With DFT-r2SCAN, we obtain for BaMgRhIn<sub>3</sub> in No. 51 a Ba 5d projected DOS at the Fermi level (states/eV per Ba atom) of 0.56, a Rh 4d projected DOS at the Fermi level (states/eV per Rh atom) of 0.51, an In 5s projected DOS at the Fermi level (states/eV per In atom) of 0.042 and an In 5p projected DOS at the Fermi level (states/eV per In atom) of 0.66.
Calculations on Zr<sub>5</sub>Co in No. 123 with DFT-r2SCAN yield a volume of 20.7 Å³/atom.
Calculations on Pt5Ag2ZnB2 in P4/mbm, #127 with DFT-r2SCAN yield a principal EFG component V<sub>zz</sub> at the B site of 0.70 ×10²¹ V/m², an EFG asymmetry parameter η at the B site of 0.90, a magnitude of the B quadrupole coupling constant of 0.685 MHz and a position of the highest-frequency peak in the boron NQR spectrum of 0.386 MHz.
Calculations on VRhIr<sub>4</sub> in No. 65 with DFT-r2SCAN yield a C44 of 254 GPa, a C55 of 262 GPa and a C66 of 253 GPa.
With DFT-r2SCAN, we obtain for Sr2CoC4 in P-1 an energy above the ground-state hull of 106 meV/atom, an atomization energy per atom of 5.56 eV/atom and a D<sub>calc</sub> of 4.15 g cm⁻³.
With r²SCAN+U, we obtain for Fr2NiF5 in P4/mmm an average QTAIM charge of Fr of 0.95 e, an average QTAIM charge of Ni of 1.72 e and an average QTAIM charge of F of -0.72 e.
With DFT-r2SCAN, we obtain for ZrRh<sub>5</sub>In<sub>4</sub> in No. 123 a plasma frequency ω<sub>p</sub> of 3.62 eV, an rms band velocity at the Fermi level of 4.03 ×10⁵ m/s, a ρ·λ of 16.7 ×10⁻¹⁶ Ω m², a smallest intraband plasma frequency of 2.62 eV, a plasma frequency along the direction where it is highest of 4.03 eV and a best-axis ρλ of 12.8 ×10⁻¹⁶ Ω m².
With rev-vdW-DF2, we obtain for Li substituting for Mo in TaMoN in P4/nmm (6.25% Li) a N(E) within ~0.4 eV of E<sub>F</sub> of 0.319 states/eV per atom.